C12H10N10Zn [P-1, triclinic]
functional: r2SCAN+rVV10
energy above the convex hull: 275 meV atom⁻¹
cohesive energy Ec: 4.93 eV atom⁻¹
D_calc: 1.76 g/cm3

Ba2Cu2NiF12 [P-1, triclinic]
functional: r2SCAN+U
energy above the convex hull: 0.0 meV atom⁻¹
D_calc: 5.11 g/cm3

CsNaGeF6 [Pbcm, orthorhombic]
functional: r2SCAN
energy above the convex hull: 1 meV atom⁻¹
cohesive energy Ec: 4.19 eV atom⁻¹
D_calc: 3.94 g/cm3

Cs2PdHg2H4 [I4/mmm, tetragonal]
functional: r2SCAN
energy above the convex hull: 54 meV atom⁻¹
cohesive energy Ec: 1.99 eV atom⁻¹
D_calc: 5.90 g/cm3
E_form (SOC): -0.235 eV atom⁻¹

LaTmO3 [Pnma]
functional: r2SCAN
remark: 4f levels left out
energy above the convex hull: 0.0 meV atom⁻¹
D_calc: 8.03 g/cm3

CoSnS [P21/c]
functional: r2SCAN
energy above the convex hull: 4 meV atom⁻¹
cohesive energy Ec: 4.00 eV atom⁻¹
D_calc: 7.03 g/cm3
E_form (SOC): -0.351 eV atom⁻¹

Na2PtH8 [C2/m, monoclinic]
functional: r2SCAN
energy above the convex hull: 51 meV atom⁻¹
cohesive energy Ec: 2.72 eV atom⁻¹
D_calc: 3.77 g/cm3
E_form (SOC): -0.307 eV atom⁻¹

RbLiDy2O4 [Cmcm, orthorhombic]
functional: r2SCAN
remark: 4f levels left out
energy above the convex hull: 0.0 meV atom⁻¹
D_calc: 6.88 g/cm3

Ra4Mn3AmO12 [R-3m, rhombohedral]
functional: r2SCAN+U
energy above the convex hull: 0.0 meV atom⁻¹
D_calc: 8.61 g/cm3
E_form (SOC): -2.670 eV atom⁻¹

KPbVO5 [C2/c]
functional: r2SCAN
energy above the convex hull: 22 meV atom⁻¹
cohesive energy Ec: 4.75 eV atom⁻¹
D_calc: 5.16 g/cm3
E_form (SOC): -1.904 eV atom⁻¹

CeCdPa2O8 [I-4m2, tetragonal]
functional: r2SCAN
energy above the convex hull: 0.0 meV atom⁻¹
cohesive energy Ec: 6.81 eV atom⁻¹
D_calc: 8.93 g/cm3
E_form (SOC): -3.447 eV atom⁻¹

C11H8Cl2N2O2 [P-1, triclinic]
functional: r2SCAN+rVV10
energy above the convex hull: 370 meV atom⁻¹
cohesive energy Ec: 4.99 eV atom⁻¹
D_calc: 1.66 g/cm3